{"compound": "CaSiF6", "space_group": "R-3", "method": "r²SCAN", "heat capacity per unit mass at constant volume and 298 K [J g⁻¹ K⁻¹]": 0.828}
{"compound": "CrCa3N3", "space_group": "Cmcm, no. 63", "method": "r²SCAN", "heat capacity per unit mass at constant volume and 298 K [J g⁻¹ K⁻¹]": 0.657}
{"compound": "wurtzite GaSb", "space_group": "P63mc", "method": "r2SCAN+rVV10", "heat capacity per unit mass at constant volume and 298 K [J g⁻¹ K⁻¹]": 0.248}
{"compound": "HfZrO4", "space_group": "I41/a", "method": "r²SCAN", "heat capacity per unit mass at constant volume and 298 K [J g⁻¹ K⁻¹]": 0.339}
{"compound": "caoxite (CaC2O4·3H2O)", "method": "r2SCAN+rVV10", "heat capacity per unit mass at constant volume and 298 K [J g⁻¹ K⁻¹]": 1.14}
{"compound": "Fe3Sr2O3Se2", "space_group": "Pbam, no. 55", "method": "r²SCAN", "heat capacity per unit mass at constant volume and 298 K [J g⁻¹ K⁻¹]": 0.410}
{"compound": "IrSc3O6", "space_group": "R-3, no. 148", "method": "r²SCAN", "heat capacity per unit mass at constant volume and 298 K [J g⁻¹ K⁻¹]": 0.445}
{"compound": "erbium oxyhydroxide", "space_group": "P21/m, no. 11", "method": "r²SCAN", "heat capacity per unit mass at constant volume and 298 K [J g⁻¹ K⁻¹]": 0.351}
{"compound": "Al2O3", "space_group": "Pbcn", "method": "r²SCAN", "heat capacity per unit mass at constant volume and 298 K [J g⁻¹ K⁻¹]": 0.778}
{"compound": "lanthanum oxysulfate", "space_group": "C2/c, no. 15", "method": "r²SCAN", "heat capacity per unit mass at constant volume and 298 K [J g⁻¹ K⁻¹]": 0.400}
{"compound": "LuKO2", "space_group": "R-3m, no. 166", "method": "r²SCAN", "heat capacity per unit mass at constant volume and 298 K [J g⁻¹ K⁻¹]": 0.347}
{"compound": "Ga2ZnSe2S2", "space_group": "C2, no. 5", "method": "r²SCAN", "heat capacity per unit mass at constant volume and 298 K [J g⁻¹ K⁻¹]": 0.375}